Simulation summary

cubic Ca3SnO (110) covered by hexagonal NbB2 (10-11) by r²SCAN+rVV10 with HSE06 band edges (remark: this method failed a lab check: a barrier's change between two metals on one substrate) → electron barrier 0.707 eV, hole barrier -0.466 eV
monoclinic Rb2PaF7 (11-1) covered by cubic Pd (100) by r²SCAN+rVV10 with HSE06 band edges (remark: this method failed a lab check: a barrier's change between two metals on one substrate) → electron barrier 0.562 eV, hole barrier 5.36 eV
YPt2 deposited on H-terminated diamond (110) by r²SCAN with HSE06 band edges (remark: this method failed its lab check) → electron barrier 4.42 eV, hole barrier 0.88 eV
tetragonal Ba4As2O (001) covered by hexagonal Zr (10-10) by r²SCAN+rVV10 with HSE06 band edges (remark: this method failed a lab check: a barrier's change between two metals on one substrate) → electron barrier 0.00526 eV, hole barrier 1.13 eV
Fe2P deposited on 3C-SiC (100) by r²SCAN with HSE06 band edges (remark: this method failed its lab check) → electron barrier 0.47 eV, hole barrier 1.75 eV
trigonal SrMg2As2 (0001) covered by cubic RhSi (111) by r²SCAN+rVV10 with HSE06 band edges (remark: this method failed a lab check: a barrier's change between two metals on one substrate) → electron barrier 1.21 eV, hole barrier 0.65 eV
Zr3Cu4Si2 deposited on β-Ga2O3 (100) by r²SCAN with HSE06 band edges (remark: this method failed its lab check) → electron barrier 0.10 eV, hole barrier 4.08 eV
LuSi deposited on Si (110), with Y segregation by r²SCAN with HSE06 band edges (remark: this method failed its lab check) → electron barrier 0.35 eV, hole barrier 0.77 eV